{"compound": "Ag5 Al4", "space_group": "P-1, No. 2", "method": "r2SCAN", "longest distance from Ag to its first shell of neighbours [Å]": 2.980}
{"compound": "Ag1 Ba2 Cu3 O4", "space_group": "C2/m, No. 12", "system": "uniaxial [010] strain of -1%", "method": "r2SCAN", "longest distance from Ag to its first shell of neighbours [Å]": 2.098, "mean transverse strain [%]": 0.262}
{"compound": "Ag3Cu5", "space_group": "P2/m", "system": "+1.5% biaxial strain in the (001) plane", "method": "r2SCAN", "longest distance from Ag to its first shell of neighbours [Å]": 2.833, "strain normal to the (001) plane [%]": -2.088}